Calculated properties

Within r2SCAN meta-GGA, In2Au6Ti in C2/m, monoclinic is found to have an atomic volume of 18.4 Å³ per atom.